Simulation summary

Crystal	Symmetry	Theory	Cell volume (6 atoms) [Å³]
IrO2	P42/mnm	r²SCAN	63.66